Calculated properties

Nb6C3N (R3) / PBEsol+DMFT / electronic specific-heat coefficient γ 15.69 mJ/(mol K²)
Fe4CoMn3B4 (Amm2) / PBEsol+DMFT / electronic specific-heat coefficient γ 147.6 mJ/(mol K²)
SnVMoS6 (P3m1), at 1 GPa / PBEsol+DMFT / electronic specific-heat coefficient γ 25.605 mJ/(mol K²)
Fe3Ga (Cmcm) / PBEsol+DMFT / electronic specific-heat coefficient γ 90.80 mJ/(mol K²)
Sc3Ir2Co (Cmmm), (010) facet, 13.4 Å thick layer / PBEsol+DMFT / electronic specific-heat coefficient γ 16.926 mJ/(mol K²)
Ni2Se3 (R-3) / PBEsol+DMFT / electronic specific-heat coefficient γ 7.645 mJ/(mol K²)
Sc2NiAl (P4/mmm), (110) surface, 6.8 Å film / PBEsol+DMFT / electronic specific-heat coefficient γ 10.616 mJ/(mol K²)
Co2PdPtNi5 (Cm) / PBEsol+DMFT / electronic specific-heat coefficient γ 232.20 mJ/(mol K²)
tetragonal TaRu / PBEsol+DMFT / electronic specific-heat coefficient γ 4.984 mJ/(mol K²)
HfVSe2Te2 (P2/m), in the unit cell of HfZrSe2Te2 / PBEsol+DMFT / electronic specific-heat coefficient γ 57.972 mJ/(mol K²)
RuNiZnGa (F-43m) / PBEsol+DMFT / electronic specific-heat coefficient γ 4.616 mJ/(mol K²)
Co2TiSi2 (I4/mmm) / PBEsol+DMFT / electronic specific-heat coefficient γ 7.740 mJ/(mol K²)
TiZnAl (Immm) / PBEsol+DMFT / electronic specific-heat coefficient γ 3.237 mJ/(mol K²)
Fe (Fm-3m), +2.4% shear strain between [001] and [110] / PBEsol+DMFT / electronic specific-heat coefficient γ 7.231 mJ/(mol K²) [experiment: unstrained Fe (α, Im-3m): Sommerfeld coefficient = 5.02 mJ/(mol K²) (low temperature)]
SnNi2Se3 (P-3m1) / PBEsol+DMFT / electronic specific-heat coefficient γ 13.284 mJ/(mol K²)
MgNiSi (P4/nmm) / PBEsol+DMFT / electronic specific-heat coefficient γ 3.519 mJ/(mol K²)